When Pt8Ag (I4/mmm) is calculated with PET-OMat-S (machine-learned potential) (remark: without LO-TO splitting), the top zone-centre optical mode is 179 cm^-1.
When Gd3SnN (Pm-3m, No. 221) is calculated with MACE-MPA-0 (machine-learned potential) (remark: without LO-TO splitting), the top zone-centre optical mode is 280 cm^-1.
When NbNi4Ga (C2/m, No. 12) (under biaxial strain of +2% in the (010) plane) is calculated with r²SCAN (remark: without LO-TO splitting), the top zone-centre optical mode is 292 cm^-1.
We ran GGA-PBEsol on Li5HF4 (R-3m, No. 166) (under biaxial strain of +3% in the (0001) plane) (remark: without LO-TO splitting) and found that its top zone-centre optical mode is 1041 cm^-1.